Calculated properties

luzonite-type InGa3P4
functional: DFT (r2SCAN)
stiffness matrix element C11: 128 GPa
stiffness matrix element C12: 58.9 GPa
stiffness matrix element C44: 63.2 GPa